DFT results

| Formula | Space group | Functional | Result |
|---|---|---|---|
| rubidium calcium aluminum telluride (RbCaAlTe3) | No. 63 | r2SCAN+rVV10 | quadrupole coupling size (Ca) 1.36 MHz; highest NQR line (Ca) 0.288 MHz; field gradient Vzz (Al) -2.45 ×10²¹ V/m²; field gradient's asymmetry (Al) 0.49; quadrupole coupling size (Al) 8.69 MHz; highest NQR line (Al) 2.50 MHz |
| intermetallic Mg4Rh3Cu | No. 139 | r2SCAN | quadrupole coupling size (Cu) 5.58 MHz; highest NQR line (Cu) 2.79 MHz |
| LiGdOS | P4/nmm | r2SCAN | quadrupole coupling size (Gd) 429 MHz; highest NQR line (Gd) 215 MHz; field gradient Vzz (O) 0.95 ×10²¹ V/m²; field gradient's asymmetry (O) 0.00; quadrupole coupling size (O) 0.585 MHz; highest NQR line (O) 0.176 MHz |
| Sr2(CN2)Cl2 | No. 12 | r2SCAN | quadrupole coupling size (Cl) 1.72 MHz; highest NQR line (Cl) 0.869 MHz |
| barium lanthanum yttrium selenide (Ba3La3YSe8) | No. 166 | r2SCAN+rVV10 | quadrupole coupling size (La) 14.0 MHz; highest NQR line (La) 2.78 MHz; field gradient Vzz (Y) 0.52 ×10²¹ V/m²; field gradient's asymmetry (Y) 0.00 |
| rubidium aluminum titanium oxide (RbAlTi2O6) | No. 15 | r2SCAN | quadrupole coupling size (Al) 3.07 MHz; highest NQR line (Al) 0.897 MHz; field gradient Vzz (Ti) 2.66 ×10²¹ V/m²; field gradient's asymmetry (Ti) 0.83; quadrupole coupling size (Ti) 15.9 MHz; highest NQR line (Ti) 3.16 MHz |
| Ba2Au7Bi | P-4m2 | r2SCAN | quadrupole coupling size (Bi) 544 MHz; highest NQR line (Bi) 90.7 MHz |
| sodium indium thorium chloride (NaInThCl6) | No. 163 | r2SCAN+rVV10 | quadrupole coupling size (In) 10.4 MHz; highest NQR line (In) 1.73 MHz; field gradient Vzz (Th) 2.55 ×10²¹ V/m²; field gradient's asymmetry (Th) 0.00; quadrupole coupling size (Th) 192 MHz; highest NQR line (Th) 57.5 MHz |
| intermetallic Hf3Co2Ni | No. 65 | r2SCAN | quadrupole coupling size (Ni) 1.75 MHz; highest NQR line (Ni) 0.874 MHz |
| intermetallic Sr2CaZn | No. 139 | r2SCAN | quadrupole coupling size (Zn) 1.35 MHz; highest NQR line (Zn) 0.405 MHz |
| scandium zirconium selenide (Sc2ZrSe) | No. 63 | r2SCAN | quadrupole coupling size (Zr) 41.2 MHz; highest NQR line (Zr) 11.7 MHz; field gradient Vzz (Se) -6.83 ×10²¹ V/m²; field gradient's asymmetry (Se) 0.64 |
| intermetallic Mg3Pd4Ga | No. 139 | r2SCAN | quadrupole coupling size (Ga) 1.16 MHz; highest NQR line (Ga) 0.581 MHz |